DFT results

With a learned potential, on a structure that the potential relaxed and DFT didn't, we obtain for PdW2N3 in P-6m2 a volume by a learned potential, on a structure that it relaxed and DFT didn't of 10.91 Å³ per atom, a formation energy by a learned potential, on a structure that it relaxed and DFT didn't of -0.281 eV per atom and an energy above rivals by a learned potential, on a structure that it relaxed and DFT didn't of 39 meV per atom.
Calculations on Be2AsI in I-42d with a learned potential, on a structure that the potential relaxed and DFT didn't yield a volume by a learned potential, on a structure that it relaxed and DFT didn't of 20.40 Å³ per atom, a formation energy by a learned potential, on a structure that it relaxed and DFT didn't of -0.321 eV per atom and an energy above rivals by a learned potential, on a structure that it relaxed and DFT didn't of 91 meV per atom.
Calculations on Ho3NTe3 in Pnma with a learned potential, on a structure that the potential relaxed and DFT didn't yield a volume by a learned potential, on a structure that it relaxed and DFT didn't of 29.51 Å³ per atom, a formation energy by a learned potential, on a structure that it relaxed and DFT didn't of -1.661 eV per atom and an energy above rivals by a learned potential, on a structure that it relaxed and DFT didn't of 60 meV per atom.
Calculations on Ni3Zn2Si in P63/mmc with a learned potential, on a structure that the potential relaxed and DFT didn't yield a volume by a learned potential, on a structure that it relaxed and DFT didn't of 12.00 Å³ per atom, a formation energy by a learned potential, on a structure that it relaxed and DFT didn't of -0.338 eV per atom and an energy above rivals by a learned potential, on a structure that it relaxed and DFT didn't of 59 meV per atom.